DFT results

Compound; Symmetry; Case; Method; Remark; Specific surface energy [J/m²]
Sc2Zr8Ir9AuSb10; Cm; (15-3) surface; r2SCAN+rVV10; may be polar; 1.9
CaTiIr2Ge; I-4m2; (100) surface, 6.0 Å film; HSE06 hybrid DFT; doubtful: it includes the strain energy of another functional's geometry; 1.4
TcTi₂Si₂(221) surface; P4/mbm, no. 127; -; r2SCAN meta-GGA; -; 2.1
Ga₃SiCN₃(112̄0) surface; P3m1, no. 156; -; r2SCAN meta-GGA; -; 2.1
Be₅CO₅(010) surface; Pmn2₁, no. 31; -; r2SCAN meta-GGA; -; 0.0
PaYBa₂O₆(100) surface; Fm3̄m, no. 225; -; r2SCAN meta-GGA; -; 0.9
Al₃₁Si(100) surface; Pm3̄m, no. 221; -; r2SCAN meta-GGA; -; 1.0
Co₂TbP(120) surface; Pnma, no. 62; nonmagnetic calculation; r2SCAN meta-GGA; perhaps lowered by a distortion; 1.4
BiKP₂S₆(101̄) surface; P2₁, no. 4; S termination above 2 S; r2SCAN meta-GGA; -; 0.1
Ru₂LaGeSi(100) surface; I4mm, no. 107; 6.3 Å slab; DFT (PBEsol); -; 2.1
InRh₂Fe(110) surface; Fm3̄m, no. 225; 6.5 Å slab; r2SCAN+rVV10; doubtful: it includes the strain energy of another functional's geometry; 2.0
CaB₂C₁₆(001) surface; Cmmm, no. 65; -; r2SCAN meta-GGA; -; 0.5
Re2N; P63/mmc; (0001) surface, ending in half a plane of N over Re; r2SCAN meta-GGA; -; 1.2
PdNb₄Ta₅(110) surface; P4/mmm, no. 123; 9.3 Å slab; DFT (PBEsol); -; 2.4
Cu₂O₅S(001) surface; C2/m, no. 12; O termination above S; r2SCAN meta-GGA; -; 0.6
MgZr2Ga2; P4/mbm; (111) surface; r2SCAN meta-GGA; -; 1.8
AgAlTe2; I-42d; (102) surface; r2SCAN meta-GGA; -; 0.4
Cu₃Ti₂(112) surface; P4/nmm, no. 129; -; r2SCAN meta-GGA; -; 2.0
PrFeCo4; P-6m2; (20-21) surface; r2SCAN meta-GGA; -; 1.9
BaB₆(110) surface; Pm3̄m, no. 221; 9.0 Å slab; MACE-MPA-0 (machine-learned potential); -; 1.9
GaCdSbS(112̄0) surface; R3m, no. 160; GaCdSbS termination above GaCdSbS; r2SCAN+rVV10; -; 0.6
Y5Sc4In4; I4/m; (101) surface, 13.2 Å film; DFT-LDA; doubtful: it includes the strain energy of another functional's geometry; 1.4
InScYN₃(010) surface; Pmmn, no. 59; 11.8 Å slab; HSE06 hybrid DFT; -; 1.0
chalcopyrite BeSiAs₂(102) surface; -; -; r2SCAN meta-GGA; -; 1.1
GaCuAgBS₄(102) surface; I4̄, no. 82; -; r2SCAN+rVV10; -; 0.7
Al₂GaInO₆(201̄) surface; Cm, no. 8; -; r2SCAN meta-GGA; -; 1.1
BaCdS2; Pnma; (001) surface; r2SCAN+rVV10; -; 0.7
Sr2YTaO6; P21/c; (010) surface, 11.7 Å film; r2SCAN meta-GGA; -; 1.3
AlB2-type MgB2; P6/mmm; (0001) surface; DFT (PBEsol); -; 2.1
TaHfSi(001) surface; I4/mmm, no. 139; 7.2 Å slab; r2SCAN meta-GGA; -; 2.0
CeB₂O₄Cl(010) surface; P1̄, no. 2; Cl termination above Ce, O and O; r2SCAN+U; -; 0.7
In₂Ce₂Ba₄O₁₁(101) surface; Pm, no. 6; -; r2SCAN meta-GGA; -; 0.8